First-principles data

## Li4AlRuO6 (space group C2)
DFT-r2SCAN results
hole mass (along b): 4.1 m_e
hole mass (at 14° from c): 7.1 m_e
hole mass (at 14° from the normal to the bc plane): 9.2 m_e

## Pt4 Rh5 (space group I4/mmm)
DFT-r2SCAN results
colour CIELAB (L*): 91
colour CIELAB (a*): -1
colour CIELAB (b*): 3
colour CIELAB (C*): 3

## Al1 Te8 V4 (space group F-43m)
r2SCAN+rVV10 results
density: 6.08 g/cm³

## Fe3Si on a 6H-SiC(000-1) substrate
DFT-r2SCAN results
interface energy: 2.33 J/m²

## Ge2 O5 Sr1 (space group P-1), at a temperature of 300 K
DFT-r2SCAN results
cubic forces at classical thermal displacements percent of harmonic: 15
four phonon percent of heat carrying phonons scattering: 7
tunnelling percent of conductivity: 10

## Cl6 Gd1 Na3 (space group R3)
r2SCAN+rVV10 results
electrons per atom (filled shells, Gd 5d): 1.6
electrons per atom (filled shells, Gd 4f): 7.1
band centre from the valence band top (filled shells, Gd 4f): -2.81 eV
electrons per atom (filled shells, Cl 3p): 5.6
band centre from the valence band top (filled shells, Cl 3p): -0.96 eV

## Ca2 Cr1 N3 (space group C2/c)
DFT-r2SCAN results
largest spin moment within a sphere: 0.58 μB
best other order less best altermagnet: -28 meV per magnetic atom

## As2 S3 Sc6 Se1 (space group C2)
BEEF-vdW results
formation energy: -1.68 eV per atom